Simulation summary

r²SCAN run on Hf2ON2 [Ibca] finished: volume of the conventional unit cell = 1014 Å³, number of atoms in the cell = 80